compound, theory, remark, theoretical gap without tail states [eV]
a-Ge₃₉Se₆₁, r2SCAN+D3, a learned potential made the glass, 1.562
amorphous Ge22Si15Se63, HSE, a learned potential made the glass, 2.314